First-principles data

- ScIn2CrO6 (R3): r2SCAN+U isochoric heat capacity (50 K) 22 J/(mol K), isochoric heat capacity (100 K) 68 J/(mol K), isochoric heat capacity (200 K) 149 J/(mol K), isochoric heat capacity (298 K) 192 J/(mol K), isochoric heat capacity (600 K) 232 J/(mol K), isochoric heat capacity (1000 K) 243 J/(mol K)
- GaSi23 (Pm-3n): r2SCAN isochoric heat capacity (50 K) 77 J/(mol K), isochoric heat capacity (100 K) 202 J/(mol K), isochoric heat capacity (200 K) 396 J/(mol K), isochoric heat capacity (298 K) 487 J/(mol K), isochoric heat capacity (600 K) 566 J/(mol K), isochoric heat capacity (1000 K) 588 J/(mol K)
- SrTiGeO5 (P21/c): r2SCAN isochoric heat capacity (50 K) 21.6 J/(mol K), isochoric heat capacity (100 K) 61.6 J/(mol K), isochoric heat capacity (200 K) 119.2 J/(mol K), isochoric heat capacity (298 K) 150.4 J/(mol K), isochoric heat capacity (600 K) 183.2 J/(mol K), isochoric heat capacity (1000 K) 193.6 J/(mol K)
- CHKN4O (P21/c): r2SCAN+rVV10 isochoric heat capacity (50 K) 30.4 J/(mol K), isochoric heat capacity (100 K) 57.6 J/(mol K), isochoric heat capacity (200 K) 81.6 J/(mol K), isochoric heat capacity (298 K) 101.6 J/(mol K), isochoric heat capacity (600 K) 147.2 J/(mol K), isochoric heat capacity (1000 K) 173.6 J/(mol K)
- Ba5Ru2O10 (C2221): r2SCAN isochoric heat capacity (50 K) 102 J/(mol K), isochoric heat capacity (100 K) 199 J/(mol K), isochoric heat capacity (200 K) 304 J/(mol K), isochoric heat capacity (298 K) 355 J/(mol K), isochoric heat capacity (600 K) 403 J/(mol K), isochoric heat capacity (1000 K) 416 J/(mol K)
- RbCr5Se8 (C2/m): r2SCAN isochoric heat capacity (50 K) 99 J/(mol K), isochoric heat capacity (100 K) 218 J/(mol K), isochoric heat capacity (200 K) 305 J/(mol K), isochoric heat capacity (298 K) 328 J/(mol K), isochoric heat capacity (600 K) 343 J/(mol K), isochoric heat capacity (1000 K) 347 J/(mol K)
- Pr(SO4)(OH) (P21/c): r2SCAN isochoric heat capacity (50 K) 24.0 J/(mol K), isochoric heat capacity (100 K) 57.6 J/(mol K), isochoric heat capacity (200 K) 99.2 J/(mol K), isochoric heat capacity (298 K) 125.6 J/(mol K), isochoric heat capacity (600 K) 164.8 J/(mol K), isochoric heat capacity (1000 K) 181.6 J/(mol K)
- ZnPdO3 (R-3): r2SCAN isochoric heat capacity (50 K) 12.5 J/(mol K), isochoric heat capacity (100 K) 36.0 J/(mol K), isochoric heat capacity (200 K) 73.0 J/(mol K), isochoric heat capacity (298 K) 94.0 J/(mol K), isochoric heat capacity (600 K) 115.5 J/(mol K), isochoric heat capacity (1000 K) 121.0 J/(mol K)
- ZnGa2Se4 (P-42m): r2SCAN isochoric heat capacity (50 K) 56.7 J/(mol K), isochoric heat capacity (100 K) 113.4 J/(mol K), isochoric heat capacity (200 K) 154.0 J/(mol K), isochoric heat capacity (298 K) 164.5 J/(mol K), isochoric heat capacity (600 K) 172.2 J/(mol K), isochoric heat capacity (1000 K) 173.6 J/(mol K); vs lab value: ZnGa2Se4 (phase not stated): heat capacity = 166.6 J/(mol K) (300 K, smoothed values)
- MnPtSe4 (C2/m): r2SCAN+rVV10 isochoric heat capacity (50 K) 43.2 J/(mol K), isochoric heat capacity (100 K) 96.0 J/(mol K), isochoric heat capacity (200 K) 132.0 J/(mol K), isochoric heat capacity (298 K) 141.0 J/(mol K), isochoric heat capacity (600 K) 147.6 J/(mol K), isochoric heat capacity (1000 K) 148.8 J/(mol K)
- CdZnSi2P4 (I-4): r2SCAN isochoric heat capacity (50 K) 36.0 J/(mol K), isochoric heat capacity (100 K) 80.8 J/(mol K), isochoric heat capacity (200 K) 141.6 J/(mol K), isochoric heat capacity (298 K) 168.0 J/(mol K), isochoric heat capacity (600 K) 190.4 J/(mol K), isochoric heat capacity (1000 K) 196.0 J/(mol K)
- SrMnOSe (P21/m): r2SCAN isochoric heat capacity (50 K) 29.6 J/(mol K), isochoric heat capacity (100 K) 58.0 J/(mol K), isochoric heat capacity (200 K) 81.2 J/(mol K), isochoric heat capacity (298 K) 89.6 J/(mol K), isochoric heat capacity (600 K) 96.8 J/(mol K), isochoric heat capacity (1000 K) 98.8 J/(mol K)
- Ba2HfO4 (I4/mmm): r2SCAN isochoric heat capacity (50 K) 42.0 J/(mol K), isochoric heat capacity (100 K) 86.8 J/(mol K), isochoric heat capacity (200 K) 130.9 J/(mol K), isochoric heat capacity (298 K) 149.8 J/(mol K), isochoric heat capacity (600 K) 167.3 J/(mol K), isochoric heat capacity (1000 K) 171.5 J/(mol K)
- Y2As4O9 (P-1): r2SCAN isochoric heat capacity (50 K) 58 J/(mol K), isochoric heat capacity (100 K) 138 J/(mol K), isochoric heat capacity (200 K) 237 J/(mol K), isochoric heat capacity (298 K) 290 J/(mol K), isochoric heat capacity (600 K) 346 J/(mol K), isochoric heat capacity (1000 K) 363 J/(mol K)
- B2 RbCl: r2SCAN+rVV10 isochoric heat capacity (50 K) 26.6 J/(mol K), isochoric heat capacity (100 K) 41.4 J/(mol K), isochoric heat capacity (200 K) 47.6 J/(mol K), isochoric heat capacity (298 K) 48.8 J/(mol K), isochoric heat capacity (600 K) 49.6 J/(mol K), isochoric heat capacity (1000 K) 49.8 J/(mol K); vs lab value: RbCl (Fm-3m): heat capacity = 12.3 cal/(mol K) (298 K)
- PbAs2O6 (P-31m): r2SCAN isochoric heat capacity (50 K) 30.6 J/(mol K), isochoric heat capacity (100 K) 62.1 J/(mol K), isochoric heat capacity (200 K) 120.6 J/(mol K), isochoric heat capacity (298 K) 160.2 J/(mol K), isochoric heat capacity (600 K) 203.4 J/(mol K), isochoric heat capacity (1000 K) 216.9 J/(mol K)
- Sr3N2 (R-3): r2SCAN isochoric heat capacity (50 K) 32.5 J/(mol K), isochoric heat capacity (100 K) 70.5 J/(mol K), isochoric heat capacity (200 K) 103.0 J/(mol K), isochoric heat capacity (298 K) 113.5 J/(mol K), isochoric heat capacity (600 K) 122.0 J/(mol K), isochoric heat capacity (1000 K) 123.5 J/(mol K)
- K2MnF5·H2O (P21/m): r2SCAN+U isochoric heat capacity (50 K) 57 J/(mol K), isochoric heat capacity (100 K) 119 J/(mol K), isochoric heat capacity (200 K) 182 J/(mol K), isochoric heat capacity (298 K) 209 J/(mol K), isochoric heat capacity (600 K) 240 J/(mol K), isochoric heat capacity (1000 K) 253 J/(mol K)
- Rb3K3SrI8 (R-3m): r2SCAN+rVV10 isochoric heat capacity (50 K) 261 J/(mol K), isochoric heat capacity (100 K) 338 J/(mol K), isochoric heat capacity (200 K) 364 J/(mol K), isochoric heat capacity (298 K) 369 J/(mol K), isochoric heat capacity (600 K) 374 J/(mol K), isochoric heat capacity (1000 K) 374 J/(mol K)
- NiAs-type CoSe: r2SCAN isochoric heat capacity (50 K) 15.0 J/(mol K), isochoric heat capacity (100 K) 34.0 J/(mol K), isochoric heat capacity (200 K) 45.0 J/(mol K), isochoric heat capacity (298 K) 47.6 J/(mol K), isochoric heat capacity (600 K) 49.2 J/(mol K), isochoric heat capacity (1000 K) 49.6 J/(mol K)
- AgGaSnS4 (I-4): r2SCAN+rVV10 isochoric heat capacity (50 K) 53.9 J/(mol K), isochoric heat capacity (100 K) 96.6 J/(mol K), isochoric heat capacity (200 K) 142.1 J/(mol K), isochoric heat capacity (298 K) 158.2 J/(mol K), isochoric heat capacity (600 K) 170.1 J/(mol K), isochoric heat capacity (1000 K) 172.9 J/(mol K)
- ErCo(CN)6 (P63/mmc): r2SCAN isochoric heat capacity (50 K) 52 J/(mol K), isochoric heat capacity (100 K) 112 J/(mol K), isochoric heat capacity (200 K) 195 J/(mol K), isochoric heat capacity (298 K) 238 J/(mol K), isochoric heat capacity (600 K) 288 J/(mol K), isochoric heat capacity (1000 K) 315 J/(mol K)
- BaS4O13 (C2/c): r2SCAN isochoric heat capacity (50 K) 81 J/(mol K), isochoric heat capacity (100 K) 146 J/(mol K), isochoric heat capacity (200 K) 230 J/(mol K), isochoric heat capacity (298 K) 288 J/(mol K), isochoric heat capacity (600 K) 378 J/(mol K), isochoric heat capacity (1000 K) 418 J/(mol K)
- BiN2F5 (Immm): r2SCAN+rVV10 isochoric heat capacity (50 K) 68.8 J/(mol K), isochoric heat capacity (100 K) 114.4 J/(mol K), isochoric heat capacity (200 K) 150.4 J/(mol K), isochoric heat capacity (298 K) 167.2 J/(mol K), isochoric heat capacity (600 K) 184.8 J/(mol K), isochoric heat capacity (1000 K) 192.0 J/(mol K)
- CaLa4Si3O13 (P63): r2SCAN isochoric heat capacity (50 K) 69 J/(mol K), isochoric heat capacity (100 K) 176 J/(mol K), isochoric heat capacity (200 K) 311 J/(mol K), isochoric heat capacity (298 K) 382 J/(mol K), isochoric heat capacity (600 K) 472 J/(mol K), isochoric heat capacity (1000 K) 504 J/(mol K)
- Sr2Zr3O8 (C2/m): r2SCAN isochoric heat capacity (50 K) 42 J/(mol K), isochoric heat capacity (100 K) 109 J/(mol K), isochoric heat capacity (200 K) 207 J/(mol K), isochoric heat capacity (298 K) 257 J/(mol K), isochoric heat capacity (600 K) 304 J/(mol K), isochoric heat capacity (1000 K) 317 J/(mol K)
- AgCuSe (Cmcm): r2SCAN isochoric heat capacity (50 K) 39.0 J/(mol K), isochoric heat capacity (100 K) 58.2 J/(mol K), isochoric heat capacity (200 K) 69.6 J/(mol K), isochoric heat capacity (298 K) 72.3 J/(mol K), isochoric heat capacity (600 K) 74.1 J/(mol K), isochoric heat capacity (1000 K) 74.7 J/(mol K)
- Ba2Cd2Sb3 (C2/m): r2SCAN+rVV10 isochoric heat capacity (50 K) 101.5 J/(mol K), isochoric heat capacity (100 K) 149.1 J/(mol K), isochoric heat capacity (200 K) 167.3 J/(mol K), isochoric heat capacity (298 K) 171.5 J/(mol K), isochoric heat capacity (600 K) 173.6 J/(mol K), isochoric heat capacity (1000 K) 174.3 J/(mol K)
- Ba2Ni(BO3)2 (C2/m): r2SCAN+U isochoric heat capacity (50 K) 40 J/(mol K), isochoric heat capacity (100 K) 96 J/(mol K), isochoric heat capacity (200 K) 158 J/(mol K), isochoric heat capacity (298 K) 191 J/(mol K), isochoric heat capacity (600 K) 240 J/(mol K), isochoric heat capacity (1000 K) 260 J/(mol K)
- Dy2S3 (Pnma): r2SCAN isochoric heat capacity (50 K) 32.5 J/(mol K), isochoric heat capacity (100 K) 72.0 J/(mol K), isochoric heat capacity (200 K) 105.5 J/(mol K), isochoric heat capacity (298 K) 115.5 J/(mol K), isochoric heat capacity (600 K) 122.5 J/(mol K), isochoric heat capacity (1000 K) 124.0 J/(mol K)
- Mn (I-43m): r2SCAN isochoric heat capacity (50 K) 6.0 J/(mol K), isochoric heat capacity (100 K) 15.3 J/(mol K), isochoric heat capacity (200 K) 21.7 J/(mol K), isochoric heat capacity (298 K) 23.4 J/(mol K), isochoric heat capacity (600 K) 24.5 J/(mol K), isochoric heat capacity (1000 K) 24.8 J/(mol K); vs lab value: heat capacity = 26.4 J/(mol K) (α-Mn, 300 K)
- SrNi2TeO6 (R3): r2SCAN+U isochoric heat capacity (50 K) 28 J/(mol K), isochoric heat capacity (100 K) 79 J/(mol K), isochoric heat capacity (200 K) 153 J/(mol K), isochoric heat capacity (298 K) 192 J/(mol K), isochoric heat capacity (600 K) 232 J/(mol K), isochoric heat capacity (1000 K) 243 J/(mol K)